Simulation summary

| crystal | symmetry | system | theory | result |
|---|---|---|---|---|
| C4H4TlI3N2 | P-1 | at 2 gigapascals | r²SCAN+D3(BJ) | longest distance from N to its first shell of neighbours 1.330 Å; change in volume -14.21 % |
| anosovite-type Ta3N5 | - | uniaxially strained by -1.5% along [100] | DFT (r2SCAN) | longest distance from N to its first shell of neighbours 2.268 Å; mean transverse strain 0.542 % |
| scandium indium nitride (Sc3InN4) | C2/c | (001) biaxial strain, ε = +1.5% | DFT (r2SCAN) | longest distance from N to its first shell of neighbours 2.349 Å; strain normal to the (001) plane -0.680 % |